crystal, space group, system, theory, remark, result
cinnabar-type mercury telluride, -, electron carriers, HSE06+SOC, -, "max. power factor/τ (Seebeck magnitude ≥ 100 μV/K, T = 300 K) 11 ×10¹⁰ W/(m K² s)"
PrRhGe₃, I4mm, electron carriers, HSE06, -, peak relaxation-time-normalized power factor at 300 K 0.0043 ×10¹⁰ W/(m K² s); peak relaxation-time-normalized power factor at 600 K 0.00034 ×10¹⁰ W/(m K² s); peak relaxation-time-normalized power factor at 900 K 0.016 ×10¹⁰ W/(m K² s)
Cs₂Al₂Si₃O₁₀, Fdd2, electron carriers, HSE06+SOC, -, peak relaxation-time-normalized power factor at 300 K 2.8 ×10¹⁰ W/(m K² s); peak relaxation-time-normalized power factor at 600 K 7.7 ×10¹⁰ W/(m K² s); peak relaxation-time-normalized power factor at 900 K 14 ×10¹⁰ W/(m K² s)
CuGaTeSe, Cc, hole carriers, r2SCAN+SOC, "The undoped crystal's own electrons and holes change the coefficient by 10 μV/K or more up to 10¹⁹ per cm³ at 900 K, and the second set's often at heavier doping and lower temperature too. Those values hang on the gap, and on giving electrons and holes the same relaxation time. r2SCAN usually makes a gap too narrow. HSE06 gives these bands a gap of 1.26 eV", peak relaxation-time-normalized power factor at 300 K 7.6 ×10¹⁰ W/(m K² s); peak relaxation-time-normalized power factor at 600 K 28 ×10¹⁰ W/(m K² s); peak relaxation-time-normalized power factor at 900 K 52 ×10¹⁰ W/(m K² s)
half-Heusler titanium nickel tin, -, hole carriers, HSE06+SOC, -, peak relaxation-time-normalized power factor at 300 K 22 ×10¹⁰ W/(m K² s); peak relaxation-time-normalized power factor at 600 K 52 ×10¹⁰ W/(m K² s); peak relaxation-time-normalized power factor at 900 K 84 ×10¹⁰ W/(m K² s)
Ag3PTe4, Pmn21, electrons, HSE06+SOC, -, "max. power factor/τ (Seebeck magnitude ≥ 100 μV/K, T = 300 K) 6.9 ×10¹⁰ W/(m K² s)"
La₂Ag₂O₂TeSe, P4mm, electron carriers, HSE06+SOC, -, peak relaxation-time-normalized power factor at 300 K 2.1 ×10¹⁰ W/(m K² s); peak relaxation-time-normalized power factor at 600 K 5.5 ×10¹⁰ W/(m K² s); peak relaxation-time-normalized power factor at 900 K 15 ×10¹⁰ W/(m K² s)
PbBi₆O₄(PO₄)₄, P-1, hole carriers, r2SCAN+SOC, -, peak relaxation-time-normalized power factor at 300 K 5.8 ×10¹⁰ W/(m K² s); peak relaxation-time-normalized power factor at 600 K 8.1 ×10¹⁰ W/(m K² s); peak relaxation-time-normalized power factor at 900 K 9.0 ×10¹⁰ W/(m K² s)
Ca₄MgSi₂N₆, Fddd, hole carriers, r2SCAN+SOC, -, peak relaxation-time-normalized power factor at 300 K 17 ×10¹⁰ W/(m K² s); peak relaxation-time-normalized power factor at 600 K 27 ×10¹⁰ W/(m K² s); peak relaxation-time-normalized power factor at 900 K 35 ×10¹⁰ W/(m K² s)
ordered Bi₂Se₀.₅S₂.₅, C2/m, hole carriers, HSE06+SOC, -, peak relaxation-time-normalized power factor at 300 K 22 ×10¹⁰ W/(m K² s); peak relaxation-time-normalized power factor at 600 K 47 ×10¹⁰ W/(m K² s); peak relaxation-time-normalized power factor at 900 K 58 ×10¹⁰ W/(m K² s)
CaMg₅Se₆, C2/m, electron carriers, r2SCAN+SOC, -, "max. power factor/τ (Seebeck magnitude ≥ 100 μV/K, T = 300 K) 6.6 ×10¹⁰ W/(m K² s)"
sillimanite (Al₂SiO₅), -, hole carriers, HSE06+SOC, -, peak relaxation-time-normalized power factor at 300 K 15 ×10¹⁰ W/(m K² s); peak relaxation-time-normalized power factor at 600 K 23 ×10¹⁰ W/(m K² s); peak relaxation-time-normalized power factor at 900 K 24 ×10¹⁰ W/(m K² s)
ordered InSb₀.₅P₀.₅, I-42d, hole carriers, HSE06+SOC, -, "max. power factor/τ (Seebeck magnitude ≥ 100 μV/K, T = 300 K) 5.3 ×10¹⁰ W/(m K² s); max. power factor/τ (Seebeck magnitude ≥ 100 μV/K, T = 600 K) 19 ×10¹⁰ W/(m K² s); max. power factor/τ (Seebeck magnitude ≥ 100 μV/K, T = 900 K) 42 ×10¹⁰ W/(m K² s)"
Bi₂AsS₂, C2/m, electron carriers, HSE06+SOC, -, "max. power factor/τ (Seebeck magnitude ≥ 100 μV/K, T = 900 K) 27 ×10¹⁰ W/(m K² s)"
SrCa3Sn4O12, Pm, electrons, r2SCAN+SOC, -, peak relaxation-time-normalized power factor at 300 K 2.6 ×10¹⁰ W/(m K² s); peak relaxation-time-normalized power factor at 600 K 7.4 ×10¹⁰ W/(m K² s); peak relaxation-time-normalized power factor at 900 K 13 ×10¹⁰ W/(m K² s)
TmRh3C, Pm-3m, holes, HSE06, -, peak relaxation-time-normalized power factor at 300 K 14 ×10¹⁰ W/(m K² s); peak relaxation-time-normalized power factor at 600 K 37 ×10¹⁰ W/(m K² s); peak relaxation-time-normalized power factor at 900 K 61 ×10¹⁰ W/(m K² s)
CdInSbTe, R3m, electrons, HSE06+SOC, -, "max. power factor/τ (Seebeck magnitude ≥ 100 μV/K, T = 600 K) 2.3 ×10¹⁰ W/(m K² s); max. power factor/τ (Seebeck magnitude ≥ 100 μV/K, T = 900 K) 4.8 ×10¹⁰ W/(m K² s)"
ZnGa2Te4, P-42m, electrons, HSE06+SOC, -, peak relaxation-time-normalized power factor at 300 K 6.5 ×10¹⁰ W/(m K² s); peak relaxation-time-normalized power factor at 600 K 20 ×10¹⁰ W/(m K² s); peak relaxation-time-normalized power factor at 900 K 38 ×10¹⁰ W/(m K² s)
C₁₀H₁₂O₁₄Y₂, P-1, hole carriers, HSE06+SOC, "The holes are so heavy that they may hop rather than move in bands, which the calculation assumes", peak relaxation-time-normalized power factor at 300 K 5.4 ×10¹⁰ W/(m K² s); peak relaxation-time-normalized power factor at 600 K 4.7 ×10¹⁰ W/(m K² s); peak relaxation-time-normalized power factor at 900 K 4.1 ×10¹⁰ W/(m K² s)
ordered AgIn₀.₅Al₀.₅Te₂, I-4, electron carriers, HSE06+SOC, -, peak relaxation-time-normalized power factor at 300 K 2.9 ×10¹⁰ W/(m K² s); peak relaxation-time-normalized power factor at 600 K 9.6 ×10¹⁰ W/(m K² s); peak relaxation-time-normalized power factor at 900 K 18 ×10¹⁰ W/(m K² s)
CaZn2N2, P-3m1, electrons, HSE06+SOC, -, peak relaxation-time-normalized power factor at 300 K 1.7 ×10¹⁰ W/(m K² s); peak relaxation-time-normalized power factor at 600 K 4.7 ×10¹⁰ W/(m K² s); peak relaxation-time-normalized power factor at 900 K 8.5 ×10¹⁰ W/(m K² s)
spinel Sn3N4, Fd-3m, holes, HSE06+SOC, -, peak relaxation-time-normalized power factor at 300 K 70 ×10¹⁰ W/(m K² s); peak relaxation-time-normalized power factor at 600 K 85 ×10¹⁰ W/(m K² s); peak relaxation-time-normalized power factor at 900 K 92 ×10¹⁰ W/(m K² s)
delafossite YCuO2, R-3m, electrons, HSE06+SOC, -, peak relaxation-time-normalized power factor at 300 K 12 ×10¹⁰ W/(m K² s); peak relaxation-time-normalized power factor at 600 K 32 ×10¹⁰ W/(m K² s); peak relaxation-time-normalized power factor at 900 K 59 ×10¹⁰ W/(m K² s)
Ga₃PTe₃, Cm, hole carriers, HSE06+SOC, -, peak relaxation-time-normalized power factor at 300 K 7.1 ×10¹⁰ W/(m K² s); peak relaxation-time-normalized power factor at 600 K 19 ×10¹⁰ W/(m K² s); peak relaxation-time-normalized power factor at 900 K 28 ×10¹⁰ W/(m K² s)